DFT results

| formula | symmetry | case | functional | remark | result | experiment |
|---|---|---|---|---|---|---|
| Na2Se2 | P63/mmc | - | r2SCAN+rVV10 | - | entropy of lattice vibrations at 50 K 22.8 J/(mol K); entropy of lattice vibrations at 100 K 62.0 J/(mol K); entropy of lattice vibrations at 200 K 120.0 J/(mol K); entropy of lattice vibrations at 298 K 157.6 J/(mol K); entropy of lattice vibrations at 600 K 225.6 J/(mol K); entropy of lattice vibrations at 1000 K 276.4 J/(mol K) | NaSe (P-62m): standard entropy 62.8 J/(mol K) (298 K) |
| ullmannite-type PdSbS | P213 | - | r2SCAN meta-GGA | - | constant-volume heat capacity (Cv, 50 K) 21.6 J/(mol K); constant-volume heat capacity (Cv, 100 K) 47.7 J/(mol K); constant-volume heat capacity (Cv, 200 K) 65.7 J/(mol K); constant-volume heat capacity (Cv, 298 K) 70.5 J/(mol K); constant-volume heat capacity (Cv, 600 K) 73.8 J/(mol K); constant-volume heat capacity (Cv, 1000 K) 74.4 J/(mol K) | - |
| Gd3Sc5O12 | Ia-3d | - | r2SCAN meta-GGA | - | constant-volume heat capacity (Cv, 50 K) 60 J/(mol K); constant-volume heat capacity (Cv, 100 K) 166 J/(mol K); constant-volume heat capacity (Cv, 200 K) 318 J/(mol K); constant-volume heat capacity (Cv, 298 K) 392 J/(mol K); constant-volume heat capacity (Cv, 600 K) 466 J/(mol K); constant-volume heat capacity (Cv, 1000 K) 486 J/(mol K) | - |
| TaVPd10 | No. 12 | - | PBEsol+DMFT | - | Sommerfeld coefficient 55.70 mJ/(mol K²) | - |
| CsV3O8 (cesium trivanadate) | No. 11 | - | r2SCAN meta-GGA | - | constant-volume heat capacity (Cv, 50 K) 46 J/(mol K); constant-volume heat capacity (Cv, 100 K) 100 J/(mol K); constant-volume heat capacity (Cv, 200 K) 175 J/(mol K); constant-volume heat capacity (Cv, 298 K) 218 J/(mol K); constant-volume heat capacity (Cv, 600 K) 271 J/(mol K); constant-volume heat capacity (Cv, 1000 K) 288 J/(mol K) | - |
| Fe4AlGe3 | No. 229 | - | PBEsol+DMFT | - | Sommerfeld coefficient 8.872 mJ/(mol K²) | - |
| amorphous As0.19Sb0.5S0.31 | - | - | r2SCAN+rVV10 | a learned potential made the glass | vibrational entropy S_vib at 300 K 4.87 k_B per atom; zero-point energy 26.8 meV atom⁻¹ | - |
| Pt6GaGe | I-42m | - | r2SCAN meta-GGA | - | ΔE_hull 0.0 meV atom⁻¹; atomization energy per atom 5.50 eV/atom; density of states at the Fermi level 0.55 per eV per atom; bare electronic specific heat coefficient γ 10.40 mJ/(mol K²); crystal density 18.02 g/cm³; formation enthalpy with spin-orbit coupling -0.365 eV/atom | - |
| FeNi12Sn3 | No. 123 | - | r2SCAN meta-GGA | - | ΔE_hull 17 meV atom⁻¹; atomization energy per atom 4.51 eV/atom; density of states at the Fermi level 0.45 per eV per atom; bare electronic specific heat coefficient γ 17.0 mJ/(mol K²); crystal density 9.54 g/cm³; formation enthalpy with spin-orbit coupling -0.117 eV/atom | - |
| α-copper(II) orthovanadate (Cu3V2O8) | No. 2 | - | harmonic phonons in HSE06 (with PBEsol+U's Born charges) | - | vibrational entropy at 298 K (HSE06) 259 J/(mol K); C_V (298 K, harmonic, HSE06) 238 J/(mol K); high-to-low edge ratio of the lowest-lying vibrational band gap with the HSE06 hybrid functional (1 for a gapless spectrum) 1.01; HSE06 hybrid-functional frequency of the top Gamma-point mode excluding the LO shift 941 cm^-1; HSE06 imaginary soft-mode frequency (most negative value, 0 if none) 0 cm^-1; HSE06 frequency of the softest zone-centre optic mode (negative when imaginary) 84 cm^-1 | - |
| Zr6ZnGa2 | No. 189 | - | r2SCAN meta-GGA | - | ΔE_hull 54 meV atom⁻¹; atomization energy per atom 4.96 eV/atom; density of states at the Fermi level 1.07 per eV per atom; bare electronic specific heat coefficient γ 22.77 mJ/(mol K²); crystal density 6.76 g/cm³ | - |
| HgSnS | No. 11 | - | r2SCAN+rVV10 | - | constant-volume heat capacity (Cv, 50 K) 41.7 J/(mol K); constant-volume heat capacity (Cv, 100 K) 58.5 J/(mol K); constant-volume heat capacity (Cv, 200 K) 69.3 J/(mol K); constant-volume heat capacity (Cv, 298 K) 72.3 J/(mol K); constant-volume heat capacity (Cv, 600 K) 74.1 J/(mol K); constant-volume heat capacity (Cv, 1000 K) 74.7 J/(mol K) | - |
| Gd3Sb5O12 | I-43m | - | r2SCAN meta-GGA | - | constant-volume heat capacity (Cv, 50 K) 92 J/(mol K); constant-volume heat capacity (Cv, 100 K) 204 J/(mol K); constant-volume heat capacity (Cv, 200 K) 340 J/(mol K); constant-volume heat capacity (Cv, 298 K) 406 J/(mol K); constant-volume heat capacity (Cv, 600 K) 470 J/(mol K); constant-volume heat capacity (Cv, 1000 K) 488 J/(mol K) | - |
| Ti4Fe3Rh | P4/mmm | - | r2SCAN meta-GGA | - | ΔE_hull 4 meV atom⁻¹; atomization energy per atom 5.16 eV/atom; density of states at the Fermi level 0.44 per eV per atom; bare electronic specific heat coefficient γ 8.32 mJ/(mol K²); crystal density 7.07 g/cm³ | - |
| α-CoC2O4·2H2O | - | - | r2SCAN+U+rVV10 | - | constant-volume heat capacity (Cv, 50 K) 26 J/(mol K); constant-volume heat capacity (Cv, 100 K) 70 J/(mol K); constant-volume heat capacity (Cv, 200 K) 130 J/(mol K); constant-volume heat capacity (Cv, 298 K) 169 J/(mol K); constant-volume heat capacity (Cv, 600 K) 233 J/(mol K); constant-volume heat capacity (Cv, 1000 K) 270 J/(mol K) | - |
| ordered Hf0.75Zr0.25C | No. 47 | - | DFT (PBEsol) | - | lowest optical phonon frequency at Γ (imaginary shown as negative) 134.0 cm^-1; mean coefficient of linear thermal expansion at T = 300 K 5.300 ×10⁻⁶ K⁻¹; mode-averaged Grüneisen parameter at T = 300 K 1.573; isobaric heat capacity at 300 K 37.90 J/(mol K); third-law entropy at 298.15 K 37.54 J/(mol K) | - |
| Ni5Pb | R32 | - | PBEsol+DMFT | - | Sommerfeld coefficient 31.128 mJ/(mol K²) | - |
| CaLaIrCu | No. 38 | - | r2SCAN meta-GGA | - | ΔE_hull 54 meV atom⁻¹; atomization energy per atom 4.66 eV/atom; density of states at the Fermi level 0.55 per eV per atom; bare electronic specific heat coefficient γ 5.16 mJ/(mol K²); crystal density 7.58 g/cm³; formation enthalpy with spin-orbit coupling -0.382 eV/atom | - |
| VMnAs2 | Pmc21 | - | r2SCAN meta-GGA | - | ΔE_hull 37 meV atom⁻¹; atomization energy per atom 3.93 eV/atom; density of states at the Fermi level 0.42 per eV per atom; bare electronic specific heat coefficient γ 4.00 mJ/(mol K²); crystal density 6.43 g/cm³ | - |
| Co5MoSi4 | No. 123 | - | PBEsol+DMFT | - | Sommerfeld coefficient 39.23 mJ/(mol K²) | - |
| TiCo4Be3 | No. 123 | element: Co | r2SCAN, harmonic | - | upper-to-lower edge frequency ratio of the lowest phonon band gap (r2SCAN, 1 if no gap) 1.14; zero-point energy (r2SCAN) 60.9 meV atom⁻¹; harmonic vibrational entropy at 298 K from r2SCAN 150.4 J/(mol K); mean vibration frequency of cobalt atoms with the r²SCAN meta-GGA 229 cm^-1; mean force constant of Co (r2SCAN) 202 N/m; 1D u_rms(Co) at 0 K (r2SCAN) 0.0374 angstrom | - |
| ScAuGe | No. 216 | - | r2SCAN meta-GGA | - | entropy of lattice vibrations at 50 K 12.3 J/(mol K); entropy of lattice vibrations at 100 K 36.9 J/(mol K); entropy of lattice vibrations at 200 K 77.1 J/(mol K); entropy of lattice vibrations at 298 K 104.7 J/(mol K); entropy of lattice vibrations at 600 K 155.4 J/(mol K); entropy of lattice vibrations at 1000 K 193.2 J/(mol K) | - |
| K3Pb5ThF17 | No. 6 | element: F | r2SCAN, harmonic, at constant volume | - | harmonic heat capacity C_V at 298 K (r2SCAN) 601 J/(mol K) | - |
| V3Cr2Al2 | No. 166 | - | r2SCAN meta-GGA | - | ΔE_hull 53 meV atom⁻¹; atomization energy per atom 4.20 eV/atom; density of states at the Fermi level 0.60 per eV per atom; bare electronic specific heat coefficient γ 9.94 mJ/(mol K²); crystal density 5.37 g/cm³ | - |
| columbite-type zinc metavanadate (ZnV2O6) | - | - | r2SCAN meta-GGA | - | entropy of lattice vibrations at 50 K 6.3 J/(mol K); entropy of lattice vibrations at 100 K 30.6 J/(mol K); entropy of lattice vibrations at 200 K 94.5 J/(mol K); entropy of lattice vibrations at 298 K 152.1 J/(mol K); entropy of lattice vibrations at 600 K 282.6 J/(mol K); entropy of lattice vibrations at 1000 K 390.6 J/(mol K) | - |
| Sr7H12Br2 | No. 174 | - | r2SCAN meta-GGA | - | entropy of lattice vibrations at 50 K 50 J/(mol K); entropy of lattice vibrations at 100 K 151 J/(mol K); entropy of lattice vibrations at 200 K 298 J/(mol K); entropy of lattice vibrations at 298 K 412 J/(mol K); entropy of lattice vibrations at 600 K 680 J/(mol K); entropy of lattice vibrations at 1000 K 920 J/(mol K) | - |
| TaZn2 | No. 227 | - | r2SCAN meta-GGA | - | ΔE_hull 0.0 meV atom⁻¹; atomization energy per atom 3.79 eV/atom; density of states at the Fermi level 0.38 per eV per atom; bare electronic specific heat coefficient γ 2.67 mJ/(mol K²); crystal density 11.87 g/cm³; formation enthalpy with spin-orbit coupling -0.158 eV/atom | - |
| Ti2PtAl | No. 123 | - | r2SCAN meta-GGA | - | ΔE_hull 10 meV atom⁻¹; atomization energy per atom 5.45 eV/atom; density of states at the Fermi level 0.55 per eV per atom; bare electronic specific heat coefficient γ 5.20 mJ/(mol K²); crystal density 8.46 g/cm³; formation enthalpy with spin-orbit coupling -0.796 eV/atom | - |
| La6CuSn2 | P-62m | - | r2SCAN meta-GGA | - | ΔE_hull 10 meV atom⁻¹; atomization energy per atom 4.30 eV/atom; density of states at the Fermi level 0.75 per eV per atom; bare electronic specific heat coefficient γ 16.02 mJ/(mol K²); crystal density 6.60 g/cm³; formation enthalpy with spin-orbit coupling -0.523 eV/atom | - |
| Cu3Sn4O12 | Im-3 | - | r2SCAN meta-GGA | - | ΔE_hull 69 meV atom⁻¹; atomization energy per atom 4.45 eV/atom; density of states at the Fermi level 0.60 per eV per atom; bare electronic specific heat coefficient γ 27.0 mJ/(mol K²); crystal density 6.52 g/cm³; formation enthalpy with spin-orbit coupling -1.353 eV/atom | - |
| Ba7In2P | No. 15 | - | r2SCAN meta-GGA | - | ΔE_hull 78 meV atom⁻¹; atomization energy per atom 2.76 eV/atom; density of states at the Fermi level 0.25 per eV per atom; bare electronic specific heat coefficient γ 5.8 mJ/(mol K²); crystal density 4.56 g/cm³ | - |
| Sr2Ni3 | P-3m1 | - | PBEsol+DMFT | - | Sommerfeld coefficient 16.205 mJ/(mol K²) | - |